Simulation summary

MS-PBEl predicts that tetragonal MnScGe in P4/nmm, #129 (remark: other calculations of this phase find no net moment) has a net magnetic moment per formula unit of 2.30 μB.